Computed values

| Formula | Space group | Method | Result |
|---|---|---|---|
| Cu₉Ga₂Al | P4/mmm | r2SCAN meta-GGA | ε″ (interband, 0.5 eV) 46; ε″ (interband, 0.75 eV) 11; ε″ (interband, 1 eV) 4.2; ε″ (interband, 1.25 eV) 2.5; ε″ (interband, 1.5 eV) 2.7; ε″ (interband, 2 eV) 7.4 |
| CaLa₄Au₅ | P4/mmm | r2SCAN meta-GGA | ε″ (interband, 0.5 eV) 60; ε″ (interband, 0.75 eV) 41; ε″ (interband, 1 eV) 25; ε″ (interband, 1.25 eV) 18; ε″ (interband, 1.5 eV) 14; ε″ (interband, 2 eV) 14 |
| ScNi₂Ga | P6₃/mmc | r2SCAN meta-GGA | ε″ (interband, 3 eV) 11; ε″ (interband, 5 eV) 6.2 |
| La₄OsPtBr₂ | P2/m | r²SCAN+rVV10 | ε″ (interband, 0.5 eV) 37; ε″ (interband, 0.75 eV) 24; ε″ (interband, 1 eV) 11; ε″ (interband, 1.25 eV) 7.5; ε″ (interband, 1.5 eV) 6.4; ε″ (interband, 2 eV) 7.9 |
| Yb₃P₂S₈ | P3̄m1 | r²SCAN+rVV10 | ε″ (interband, 3 eV) 1.1; ε″ (interband, 5 eV) 4.4 |
| CaMgPtGa | C2/m | r2SCAN meta-GGA | ε″ (interband, 3 eV) 7.1; ε″ (interband, 5 eV) 3.8 |
| SrGa | P1̄ | r2SCAN meta-GGA | ε″ (interband, 3 eV) 8.3; ε″ (interband, 5 eV) 5.2 |
| Sc₃Ga₄ | I4/mmm | r2SCAN meta-GGA | ε″ (interband, 3 eV) 11; ε″ (interband, 5 eV) 12 |